| crystal | space group | theory | remark | total spin moment [μB per formula unit] |
|---|---|---|---|---|
| Co1 Cu1 Pt2 | P4/mmm | BEEF-vdW | other calculations of this phase find no net moment | 2.57 |
| Bi4 Cl3 F1 | Cm | r2SCAN+D4 | - | 0.00 |
| Ag2 Cr1 S4 Ti1 | P2/m | PBEsol | doubtful: a reported test of magnetic order or of stability may not show what is said of it; another spin order may be lower | 2.14 |
| Ga2 Ge1 Re1 | P4₂nm | PBE | - | 0.00 |